First-principles data

Formula, Symmetry, System, Theory, Surface energy per unit area [J/m2]
Pd₂Th₃Ge₄, C2/m, (001) slab, r2SCAN, 1.22
Mn2Pd5Sn, Pbam, (010) surface, r²SCAN+rVV10, 1.82